Calculated properties

amorphous In53Ga47 oxide
functional: r²SCAN with HSE06's shift
remark: a learned potential made the glass
index of refraction at 633 nm: 2.014

non-crystalline In0.45Sn0.29Ga0.26O1.65
functional: r²SCAN with HSE06's shift
remark: a learned potential made the glass
index of refraction at 633 nm: 2.078

non-crystalline Si0.55N0.45 (2.652 g/cm3)
functional: r²SCAN with HSE06's shift
remark: a learned potential made the glass; this method failed a lab check: refractive index
index of refraction at 633 nm: 2.842

non-crystalline Si–B–H (39 at.% Si, 45 at.% B and 16 at.% H, 1.946 g/cm3)
functional: r²SCAN with HSE06's shift
remark: a learned potential made the glass; this method failed a lab check: refractive index
index of refraction at 633 nm: 3.304

non-crystalline Si–B–N–H (16 at.% Si, 36 at.% B, 27 at.% N and 21 at.% H, 2.786 g/cm3)
functional: r²SCAN with HSE06's shift
remark: a learned potential made the glass; this method failed a lab check: refractive index
index of refraction at 633 nm: 2.804